DFT results

With LDA, we obtain for Mn3GaN [Pm-3m] a total magnetic moment of 2.54 μB per formula unit. Calculations on VFeSi2 [Immm] with r2SCAN yield a total magnetic moment of 0.00 μB per formula unit. Calculations on Ni5Pb [Cmmm] with PBEsol yield a total magnetic moment of 0.45 μB per formula unit. Calculations on Mg2SnS4 [Pnma] with r2SCAN+rVV10 yield a total magnetic moment of 0.00 μB per formula unit.